## YTiIr2Al (space group I-4m2)
MACE-MPA-0 (machine-learned potential) results
unit cell volume: 186.4 Å³
number of formula units Z: 2

## orthorhombic GeSiCSn (space group Pmm2)
MACE-MPA-0 (machine-learned potential) results
remark: doubtful: it relaxed to a cell whose proportions differ from the given one's by over 8%
unit cell volume: 72.53 Å³
number of formula units Z: 1

## tetragonal Al3In2PAs4 (space group I-4m2)
DFT (PBEsol) results
unit cell volume: 485.3 Å³
number of formula units Z: 2

## ThGeTe (space group I4/mmm)
r2SCAN+D4 results
unit cell volume: 325.9 Å³
number of formula units Z: 4
volume per atom: 27.16 Å³

## rhombohedral germanium telluride
r2SCAN meta-GGA results
unit cell volume (hexagonal axes): 166.0 Å³
number of atoms in the cell: 6

## monoclinic SnAl2O5 (space group Cm)
r2SCAN meta-GGA results
unit cell volume (Z = 2): 194.4 Å³
volume per atom: 12.15 Å³

## Pt6AgIn8 (space group R-3)
r2SCAN meta-GGA results
unit cell volume (hexagonal axes): 899.1 Å³
number of formula units Z: 3

## MgZrAl2 (space group P4/mmm)
r2SCAN meta-GGA results
unit cell volume (Z = 1): 73.20 Å³
volume per atom: 18.30 Å³

## KInCl3F (space group P-6c2)
r2SCAN meta-GGA results
unit cell volume (12 atoms): 368.0 Å³

## trigonal GaAl3N4 (space group P3m1)
PET-OMat-S (machine-learned potential) results
unit cell volume: 87.26 Å³
number of formula units Z: 1

## CdCl2-type magnesium chloride
r2SCAN+D3(BJ) results
unit cell volume (hexagonal axes, 9 atoms): 196.4 Å³
volume per atom: 21.82 Å³

## AlAs (space group Pa-3)
r2SCAN meta-GGA results
unit cell volume (Z = 8): 338.7 Å³
volume per atom: 21.17 Å³